Simulation summary

r2SCAN+rVV10 predicts that a (010)-oriented PbS surface (space group Cmcm, orthorhombic) (terminated by Pb over S, from the bulk band edges) has a surface EA of 3.19 eV. In the lab, PbS (Fm-3m) shows a surface electron affinity of 4.6 eV (300 K).
r2SCAN+rVV10 gives a (101)-oriented Te$_{3}$SeO$_{8}$ surface (space group P-1, triclinic) (terminated by Te over O, from the bulk band edges) a surface EA of 2.92 eV.
HSE gives a (001)-oriented Ag$_{2}$Al$_{2}$Te$_{3}$S surface (space group C2, monoclinic) (terminated by Te over Al, from the bulk band edges) a surface EA of 3.76 eV.
r²SCAN gives the (110) surface of Cu2HgSiTeS3 (space group Cm) (ending in half a plane of Hg over Te, from the bulk band edges) a surface EA of 4.06 eV.
LDA predicts that a (010)-oriented MgTe$_{2}$ surface (space group Pnnm, orthorhombic) (7.0 Å slab) has a surface EA of 4.30 eV.
HSE predicts that a (100)-oriented Ga$_{4}$As$_{3}$P surface (space group P-43m, cubic) (terminated by half a layer of Ga over AsP, from the bulk band edges) has a surface EA of 3.36 eV.
PBEsol+D3(BJ) gives a 2D sheet of LaBrI$_{2}$ an EA of 3.77 eV.
HSE gives a (11-1)-oriented Cu$_{2}$GaAlSe$_{2}$S$_{2}$ surface (space group C2, monoclinic) (terminated by S over Ga, from the bulk band edges) a surface EA of 3.87 eV.